Calculations on tetragonal SrIn₂Al₂ in I4/mmm, tetragonal with r2SCAN yield a volume-normalised absorption cross-section of a small spherical particle in water over 400–700 nm of 10 μm²/μm³ and a volume-normalised absorption cross-section of a small spherical particle in water over 700–1350 nm of 4.5 μm²/μm³.